1. NaScIn2Cl6 in R3: GW (G0W0 from HSE06) calculated smallest direct gap 5.911 eV
2. BeZn₄S₄Te in R3m: DFT-PBEsol calculated smallest direct gap 0.228 eV
3. Al8P5Bi3 in Amm2: DFT-PBEsol (remark: doubtful: the gap is so narrow that the bands may be crossed or inverted) calculated smallest direct gap 0.242 eV
4. GaSe in C2/m: DFT (LDA) calculated smallest direct gap 1.114 eV; vs measured: GaSe (hexagonal layered): smallest direct gap = 2.2 eV